{"compound": "Ba2W2N5", "space_group": "C2/m", "method": "DFT-r2SCAN", "Ba-5d N(E_F) per eV per Ba atom": 0.033, "W-5d N(E_F) per eV per W atom": 0.36, "N-2p N(E_F) per eV per N atom": 0.041}
{"compound": "manganese tin boride (Mn8Sn2B3)", "space_group": "Pmmn, no. 59", "method": "DFT-r2SCAN", "Mn-3d N(E_F) per eV per Mn atom": 0.48, "Sn-5s N(E_F) per eV per Sn atom": 0.032, "Sn-5p N(E_F) per eV per Sn atom": 0.24, "B-2p N(E_F) per eV per B atom": 0.12}
{"compound": "La2Pd3Zn4In", "space_group": "P-4m2", "method": "DFT-r2SCAN", "La-5d N(E_F) per eV per La atom": 1.04, "La-4f N(E_F) per eV per La atom": 0.12, "Pd-4d N(E_F) per eV per Pd atom": 0.17, "Zn-3d N(E_F) per eV per Zn atom": 0.009, "In-5s N(E_F) per eV per In atom": 0.089, "In-5p N(E_F) per eV per In atom": 0.78}
{"compound": "intermetallic Pd9ZnIn2", "space_group": "P4/mmm, no. 123", "method": "DFT-r2SCAN", "Pd-4d N(E_F) per eV per Pd atom": 0.87, "Zn-3d N(E_F) per eV per Zn atom": 0.018, "In-5s N(E_F) per eV per In atom": 0.20, "In-5p N(E_F) per eV per In atom": 0.16}
{"compound": "intermetallic TiMnSn", "space_group": "P63/mmc, no. 194", "method": "DFT-r2SCAN", "Ti-3d N(E_F) per eV per Ti atom": 0.88, "Mn-3d N(E_F) per eV per Mn atom": 0.50, "Sn-5s N(E_F) per eV per Sn atom": 0.023, "Sn-5p N(E_F) per eV per Sn atom": 0.24}
{"compound": "SrRh6SiP3", "space_group": "P-6m2, no. 187", "method": "DFT-r2SCAN", "Sr-4d N(E_F) per eV per Sr atom": 0.20, "Rh-4d N(E_F) per eV per Rh atom": 0.55, "Si-3p N(E_F) per eV per Si atom": 0.13, "P-3p N(E_F) per eV per P atom": 0.27}
{"compound": "intermetallic AgGa3Sn", "space_group": "P21/m, no. 11", "method": "DFT-r2SCAN", "Ag-4d N(E_F) per eV per Ag atom": 0.071, "Ga-4s N(E_F) per eV per Ga atom": 0.074, "Ga-4p N(E_F) per eV per Ga atom": 0.35, "Sn-5s N(E_F) per eV per Sn atom": 0.086, "Sn-5p N(E_F) per eV per Sn atom": 0.46}
{"compound": "strontium indium phosphide (SrInP)", "space_group": "Pnma, no. 62", "method": "r2SCAN+rVV10", "Sr-4d N(E_F) per eV per Sr atom": 0.060, "In-5s N(E_F) per eV per In atom": 0.014, "In-5p N(E_F) per eV per In atom": 0.093, "P-3p N(E_F) per eV per P atom": 0.035}
{"compound": "barium chromium carbide (BaCrC)", "space_group": "P4/nmm, no. 129", "method": "r2SCAN+rVV10", "Ba-5d N(E_F) per eV per Ba atom": 0.43, "Cr-3d N(E_F) per eV per Cr atom": 0.67, "C-2p N(E_F) per eV per C atom": 0.11}
{"compound": "magnesium cobalt germanide (MgCo2Ge)", "space_group": "Fm-3m, no. 225", "method": "DFT-r2SCAN", "Co-3d N(E_F) per eV per Co atom": 0.29, "Ge-4s N(E_F) per eV per Ge atom": 0.015, "Ge-4p N(E_F) per eV per Ge atom": 0.13}
{"compound": "La3RhSi3", "space_group": "C2/m", "method": "DFT-r2SCAN", "La-5d N(E_F) per eV per La atom": 0.55, "La-4f N(E_F) per eV per La atom": 0.068, "Rh-4d N(E_F) per eV per Rh atom": 0.41, "Si-3p N(E_F) per eV per Si atom": 0.21}
{"compound": "intermetallic SrYAgSn", "space_group": "F-43m, no. 216", "method": "DFT-r2SCAN", "Sr-4d N(E_F) per eV per Sr atom": 0.49, "Y-4d N(E_F) per eV per Y atom": 0.76, "Ag-4d N(E_F) per eV per Ag atom": 0.020, "Sn-5s N(E_F) per eV per Sn atom": 0.014, "Sn-5p N(E_F) per eV per Sn atom": 0.089}
{"compound": "yttrium palladium aluminum silicide (Y2Pd3AlSi4)", "space_group": "P-4m2, no. 115", "method": "DFT-r2SCAN", "Y-4d N(E_F) per eV per Y atom": 0.39, "Pd-4d N(E_F) per eV per Pd atom": 0.15, "Al-3p N(E_F) per eV per Al atom": 0.12, "Si-3p N(E_F) per eV per Si atom": 0.24}
{"compound": "Nb", "space_group": "P-1, no. 2", "method": "DFT-r2SCAN", "Nb-4d N(E_F) per eV per Nb atom": 0.93}
{"compound": "rubidium protactinium plutonium sulfide (Rb3PaPu2S6)", "space_group": "C2/m, no. 12", "method": "r2SCAN+rVV10", "Pa-6d N(E_F) per eV per Pa atom": 0.32, "Pa-5f N(E_F) per eV per Pa atom": 0.73, "Pu-6d N(E_F) per eV per Pu atom": 0.19, "Pu-5f N(E_F) per eV per Pu atom": 3.01, "S-3p N(E_F) per eV per S atom": 0.025}
{"compound": "SrAg2Ga2", "space_group": "I4/mmm", "method": "DFT-r2SCAN", "Sr-4d N(E_F) per eV per Sr atom": 0.53, "Ag-4d N(E_F) per eV per Ag atom": 0.074, "Ga-4s N(E_F) per eV per Ga atom": 0.055, "Ga-4p N(E_F) per eV per Ga atom": 0.59}
{"compound": "intermetallic Cu3Ag", "space_group": "Pmmm, no. 47", "method": "DFT-r2SCAN", "Cu-3d N(E_F) per eV per Cu atom": 0.092, "Ag-4d N(E_F) per eV per Ag atom": 0.049}
{"compound": "calcium palladium silicide (CaPd2Si2)", "space_group": "P4/nmm, no. 129", "method": "DFT-r2SCAN", "Ca-3d N(E_F) per eV per Ca atom": 0.37, "Pd-4d N(E_F) per eV per Pd atom": 0.25, "Si-3p N(E_F) per eV per Si atom": 0.47}
{"compound": "yttrium gallium carbide (Y3GaC3)", "space_group": "Pmma, no. 51", "method": "DFT-r2SCAN", "Y-4d N(E_F) per eV per Y atom": 0.42, "Ga-4s N(E_F) per eV per Ga atom": 0.021, "Ga-4p N(E_F) per eV per Ga atom": 0.27, "C-2p N(E_F) per eV per C atom": 0.15}
{"compound": "intermetallic Pd3Ag7", "space_group": "C2/m, no. 12", "method": "DFT-r2SCAN", "Pd-4d N(E_F) per eV per Pd atom": 0.20, "Ag-4d N(E_F) per eV per Ag atom": 0.046}
{"compound": "Hf3SiN", "space_group": "Cmcm", "method": "DFT-r2SCAN", "Hf-5d N(E_F) per eV per Hf atom": 0.55, "Si-3p N(E_F) per eV per Si atom": 0.15, "N-2p N(E_F) per eV per N atom": 0.060}
{"compound": "Ba2ScTeO6", "space_group": "Fm-3m", "method": "DFT-r2SCAN", "Ba-5d N(E_F) per eV per Ba atom": 0.001, "Sc-3d N(E_F) per eV per Sc atom": 0.28, "Te-5s N(E_F) per eV per Te atom": 0.82, "Te-5p N(E_F) per eV per Te atom": 0.012, "O-2p N(E_F) per eV per O atom": 0.25}
{"compound": "intermetallic LaYRu2Sn2", "space_group": "Cm, no. 8", "method": "DFT-r2SCAN", "La-5d N(E_F) per eV per La atom": 0.22, "La-4f N(E_F) per eV per La atom": 0.044, "Y-4d N(E_F) per eV per Y atom": 0.16, "Ru-4d N(E_F) per eV per Ru atom": 0.45, "Sn-5s N(E_F) per eV per Sn atom": 0.023, "Sn-5p N(E_F) per eV per Sn atom": 0.21}
{"compound": "intermetallic Zr3Pt2Ga4", "space_group": "C2/m, no. 12", "method": "DFT-r2SCAN", "Zr-4d N(E_F) per eV per Zr atom": 0.71, "Pt-5d N(E_F) per eV per Pt atom": 0.23, "Ga-4s N(E_F) per eV per Ga atom": 0.015, "Ga-4p N(E_F) per eV per Ga atom": 0.11}